First-principles data

crystal, symmetry, case, method, result, lab value
SrAl3AmO7, No. 35, -, HSE, calculated E_g^dir 3.55 eV, -
montroydite (HgO), No. 62, -, HSE, calculated E_g^dir 2.96 eV, -
K2AgBr4, P4/mmm, -, HSE, calculated E_g^dir 1.24 eV, -
KTlSnSe2, C2/m, -, r²SCAN+rVV10, calculated E_g^dir 1.31 eV; calculated E_gap with SO coupling 1.03 eV, -
pyrochlore Y2Ti2O7, -, -, r²SCANh, calculated E_g^dir 4.22 eV, -
Na2Mo2O7, No. 2, -, HSE, calculated E_g^dir 5.34 eV; calculated E_gap with SO coupling 5.26 eV, -
Cu2OF2, C2/c, -, HSE, calculated E_g^dir 3.98 eV; mass per unit volume 5.29 g/cm3; energy above the convex hull of competing phases -12 meV/atom, -
La2HfO2(AsO4)2, Pbcn, no spin, r²SCAN+rVV10, calculated E_g^dir 4.65 eV, -
Sn2P2S6, P21/c, -, HSE, calculated E_g^dir 2.40 eV, -
Sr2CaTeO6, P21/c, -, r²SCANh, calculated E_g^dir 5.42 eV; mass per unit volume 5.27 g/cm3; energy above the convex hull of competing phases -40 meV/atom, -
La3Co2O9, No. 9, -, HSE, calculated E_g^dir 1.91 eV, -
C7H10N6O8S, P-1, -, HSE, calculated E_g^dir 2.64 eV; calculated E_gap with SO coupling 2.62 eV, -
NbSeO5, No. 1, -, HSE, calculated E_g^dir 4.32 eV; calculated E_gap with SO coupling 4.18 eV, -
BaAg(SeO3)2, No. 15, -, HSE, calculated E_g^dir 2.28 eV, -
AgBiCu2F8, No. 97, -, HSE, calculated E_g^dir 3.95 eV; calculated E_gap with SO coupling 3.70 eV, -
Li5Ni5Sn2O12, No. 5, -, HSE, calculated E_g^dir 1.99 eV; calculated E_gap with SO coupling 1.96 eV, -
cubic BaTiO3, -, -, r²SCAN, calculated E_g^dir 2.28 eV, "band gap = 3.41 eV (thermal gap from high-temperature equilibrium conductivity (above 600 C), conductivity minimum vs PO2)"
LiCaAl3N4, No. 88, -, r²SCAN, calculated E_g^dir 3.84 eV, -
AgPb2IBr4, No. 12, -, HSE, calculated E_g^dir 3.38 eV; calculated E_gap with SO coupling 2.44 eV; calculated SOC-corrected minimum direct gap 2.56 eV, -
NaAlSeS, Cc, -, HSE, calculated E_g^dir 4.15 eV; calculated E_gap with SO coupling 4.11 eV, -
CsMoF4, P21/c, -, r²SCAN+U, calculated E_g^dir 3.95 eV, -
Ca8AuAs5, I-4, -, HSE, calculated E_g^dir 1.67 eV; calculated E_gap with SO coupling 1.15 eV; calculated SOC-corrected minimum direct gap 1.39 eV, -
CaMgSnF6, No. 149, -, HSE, calculated E_g^dir 5.40 eV; calculated E_gap with SO coupling 5.30 eV; calculated SOC-corrected minimum direct gap 5.35 eV, -
Cu4MgNb2Te8, No. 115, -, HSE, calculated E_g^dir 1.42 eV, -